First-principles data

VW3Se8 (Pmm2), neutral W vacancy (site 3 of 3), 24-atom cell
functional: LDA+SOC
remark: doubtful
cell spin magnetic moment: 0.059 μ_B

trigonal SrRuOsO₆ (P312), substitutional S on the O site, with 16.7% sulfur
functional: TASK
remark: doubtful
cell spin magnetic moment: 0.000 μ_B
maximum spin magnetic moment on a single atom: 1.799 μ_B